Task: estimate the r2SCAN+rVV10 with HSE06 band edges result for a BaHBr(001)/Ag₂ZnSiS₄(010) junction.
Answer: valence-band offset (BaHBr minus Ag₂ZnSiS₄) -0.193 eV and conduction-band offset (BaHBr minus Ag₂ZnSiS₄) 0.906 eV

Q: What does r2SCAN+rVV10 with HSE06 band edges give for a Ga₂AsP(100) [zincblende (110)]/KNO₃(112̄0) junction?
A: The valence-band offset (Ga₂AsP minus KNO₃) is 3.77 eV and the conduction-band offset (Ga₂AsP minus KNO₃) is 0.47 eV.

Q: What does r2SCAN+rVV10 with HSE06 band edges give for a SrNb₂O₆(011)/Ba₂Bi₂O₅(100) junction?
A: The valence-band offset (SrNb₂O₆ minus Ba₂Bi₂O₅) is -1.18 eV and the conduction-band offset (SrNb₂O₆ minus Ba₂Bi₂O₅) is 0.603 eV.

Task: estimate the r2SCAN+rVV10 with HSE06 band edges result for a ZnF₂(110)/hexagonal CdS(101̄0) junction.
Answer: valence-band offset (ZnF₂ minus CdS) -2.62 eV and conduction-band offset (ZnF₂ minus CdS) 1.35 eV

Q: What does r2SCAN+rVV10 with HSE06 band edges give for a Mg₃Sb₂(101̄1)/BiF₃(101) junction?
A: The valence-band offset (Mg₃Sb₂ minus BiF₃) is 5.38 eV.

Q: What does r2SCAN+rVV10 with HSE06 band edges give for a Sb₂S₃(100)/Ba₃As₂O₈(011̄2) junction?
A: The valence-band offset (Sb₂S₃ minus Ba₃As₂O₈) is 2.17 eV and the conduction-band offset (Sb₂S₃ minus Ba₃As₂O₈) is -2.31 eV.

Task: estimate the r2SCAN+rVV10 with HSE06 band edges result for a Ho₂O₂Se(0001)/Bi₂Se₃(0001) junction (remark: 4f levels left out).
Answer: valence-band offset (Ho₂O₂Se minus Bi₂Se₃) 0.754 eV and conduction-band offset (Ho₂O₂Se minus Bi₂Se₃) 3.50 eV

Task: estimate the r2SCAN+rVV10 with HSE06 band edges result for a Cu₂MgSiS₄(110)/InGaAs₂(100) [zincblende (110)] junction.
Answer: valence-band offset (Cu₂MgSiS₄ minus InGaAs₂) -0.53 eV and conduction-band offset (Cu₂MgSiS₄ minus InGaAs₂) 2.01 eV

Q: What does r2SCAN+rVV10 with HSE06 band edges give for an AlSb(111)A/InP(111)B junction, lattice match 4?
A: The valence-band offset (AlSb minus InP) is 0.762 eV and the conduction-band offset (AlSb minus InP) is 0.935 eV.

Q: What does r2SCAN+rVV10 with HSE06 band edges give for Pm-3m TlCl(110) on I41/amd HfSiO4(101)?
A: The valence-band offset (TlCl minus HfSiO₄) is 1.30 eV and the conduction-band offset (TlCl minus HfSiO₄) is -3.73 eV.

Task: estimate the r2SCAN+rVV10 with HSE06 band edges result for a Dy₂O₃(110)/ferroelectric orthorhombic ZrO₂(110) junction (remark: 4f levels left out).
Answer: valence-band offset (Dy₂O₃ minus ZrO₂) -0.168 eV and conduction-band offset (Dy₂O₃ minus ZrO₂) -0.177 eV

Q: What does r2SCAN+rVV10 with HSE06 band edges give for an AgCoO₂(0001)/BaAl₂O₄(0001) junction?
A: The valence-band offset (AgCoO₂ minus BaAl₂O₄) is 2.68 eV and the conduction-band offset (AgCoO₂ minus BaAl₂O₄) is -0.16 eV.

Q: What does r2SCAN+rVV10 with HSE06 band edges give for F-43m InP(110) on F-43m ZnTe(110)?
A: The valence-band offset (InP minus ZnTe) is -0.378 eV and the conduction-band offset (InP minus ZnTe) is -1.03 eV.

Task: estimate the r2SCAN+rVV10 with HSE06 band edges result for a Rb₂CaH₄(001)/Sr₂Sn(001) junction.
Answer: valence-band offset (Rb₂CaH₄ minus Sr₂Sn) -3.09 eV and conduction-band offset (Rb₂CaH₄ minus Sr₂Sn) 0.813 eV

Q: What does r2SCAN+rVV10 with HSE06 band edges give for a Mg₃Sb₂(101̄1)/ZnTe(100) junction?
A: The valence-band offset (Mg₃Sb₂ minus ZnTe) is 0.44 eV and the conduction-band offset (Mg₃Sb₂ minus ZnTe) is -1.08 eV.

Q: What does r2SCAN+rVV10 with HSE06 band edges give for Pm-3m Na3OCl(100) on F-43m CdTe(110)?
A: The valence-band offset (Na₃OCl minus CdTe) is -1.25 eV and the conduction-band offset (Na₃OCl minus CdTe) is 1.12 eV.

Q: What does r2SCAN+rVV10 with HSE06 band edges give for a Te₃SeO₈(001)/AlInAs₂(100) [zincblende (110)] junction?
A: The valence-band offset (Te₃SeO₈ minus AlInAs₂) is -1.84 eV and the conduction-band offset (Te₃SeO₈ minus AlInAs₂) is 0.68 eV.

Q: What does r2SCAN+rVV10 with HSE06 band edges give for a tetragonal GeO₂(100)/Li₂Se(110) junction?
A: The valence-band offset (GeO₂ minus Li₂Se) is -1.50 eV and the conduction-band offset (GeO₂ minus Li₂Se) is -1.43 eV.

Q: What does r2SCAN+rVV10 with HSE06 band edges give for a Si(110)/cubic GaN(110) junction?
A: The valence-band offset (Si minus GaN) is 1.83 eV and the conduction-band offset (Si minus GaN) is -0.0591 eV.
As measured, the interface of GaN with Si has a valence band offset of 1.8 eV (in size) and a conduction band offset of 0.5 eV (in size).

Q: What does hybrid DFT (HSE06) give for a CuInS₂(101)/CuAlSe₂(101) junction (remark: not checked against measurements)?
A: The valence-band offset (CuInS₂ minus CuAlSe₂) is -0.02 eV and the conduction-band offset (CuInS₂ minus CuAlSe₂) is -1.13 eV.

Task: estimate the r2SCAN+rVV10 with HSE06 band edges result for an InBr(010)/TiO₂(100) (P4₂/mnm) junction.
Answer: valence-band offset (InBr minus TiO₂) 3.11 eV and conduction-band offset (InBr minus TiO₂) 1.05 eV

Task: estimate the r2SCAN+rVV10 with HSE06 band edges result for R-3 YI3(0001) on Cmcm Al2TiO5(011).
Answer: valence-band offset (YI₃ minus Al₂TiO₅) 0.942 eV and conduction-band offset (YI₃ minus Al₂TiO₅) -0.399 eV

Task: estimate the r2SCAN+rVV10 with HSE06 band edges result for F-43m CuI(110) on F-43m AlSb(110) (remark: not checked against measurements).
Answer: valence-band offset (CuI minus AlSb) -0.58 eV and conduction-band offset (CuI minus AlSb) 0.42 eV

Q: What does r2SCAN+rVV10 with HSE06 band edges give for a CsH(100)/CuSbS₂(001) junction?
A: The valence-band offset (CsH minus CuSbS₂) is 0.66 eV and the conduction-band offset (CsH minus CuSbS₂) is 2.24 eV.